Simulation summary

Crystal; Space group; Case; Theory; Median mean free path Λ of thermal energy carriers [nm]; Median vg of heat-carrying phonons [km s⁻¹]; Thermal-conductivity-weighted median phonon lifetime [ps]
6H-ZnSe; P63mc; at 300 K; r2SCAN; 130; 2.2; 53
Ba2Ag(PO4)2; C2/m; at 600 kelvin; r2SCAN; 12; 2.3; 4.8